{"compound": "Nb4W2CoNi", "space_group": "R-3m", "method": "MACE-MPA-0 (machine-learned potential)", "volume of the unit cell (hexagonal axes) [Å³]": 381.2, "number of atoms in the cell": 24}
{"compound": "Li4WO4", "space_group": "I4/m", "method": "MACE-MPA-0 (machine-learned potential)", "remark": "doubtful: it relaxed to a cell whose proportions differ from the given one's by over 8%", "volume of the unit cell (18 atoms) [Å³]": 207.7}
{"compound": "Ba2HfS2Se2", "space_group": "I4/mmm", "method": "SG4", "volume of the unit cell [Å³]": 387.9, "number of formula units Z": 2}
{"compound": "ScInAlN3", "space_group": "C2/m", "method": "PET-OMAD-S (machine-learned potential)", "volume of the unit cell [Å³]": 257.7, "number of atoms in the cell": 24}